Simulation summary

compound, symmetry, method, result
Cd2 S1 Se3 Sn2, P3m1, r²SCAN, volume of the conventional unit cell 253.1 Å³; number of formula units Z 1; volume per atom 31.64 Å³
cubic gallium phosphide, -, GGA-PBE, volume of the conventional unit cell (Z = 4) 167.9 Å³; volume per atom 20.99 Å³
Br2 Cl3 Cs2 I1 S1, Fmm2, GGA-PBEsol, volume of the conventional unit cell 1172 Å³; number of formula units Z 4
LuBiAl2O6, P4/mmm, HSE, volume of the conventional unit cell 101.4 Å³; number of atoms in the cell 10
Ge2 Pd1 Pt7, Cm, optB86b-vdW, volume of the conventional unit cell (Z = 2) 325.6 Å³
F7 Sn1 Ta1, P2_1/m, r2SCAN+rVV10, volume of the conventional unit cell 237.2 Å³; number of atoms in the cell 18
Cr2 Hf1, P6_3/mmc, MACE-MPA-0 (machine-learned potential), volume of the conventional unit cell 181.0 Å³; number of formula units Z 4
NaTl, I41/amd, GGA-PBE, volume of the conventional unit cell 223.4 Å³; number of atoms in the cell 8